formula, method, remark, Schottky barrier height for electrons [eV], Schottky barrier height for holes [eV]
ZnO (10-10)–LaOs2 interface, r2SCAN with HSE06 band edges, this method failed its lab check, -0.11, 2.61
Si (111)–Ru2B3 interface, r2SCAN with HSE06 band edges, this method failed its lab check, 0.87, 0.25
Pd (100) (Fm-3m)/Ba3MgNb2O9 (01-11) (P-3m1) stack, r2SCAN+rVV10 with HSE06 band edges, this method failed a lab check: a barrier's change between two metals on one substrate, 1.37, 2.89
NiAl (110)–single-layer MoSSe (S side down) interface, r2SCAN+rVV10 with HSE06 band edges, "this method failed a lab check: a barrier's change between two contacts, against spectra", 0.507, 1.44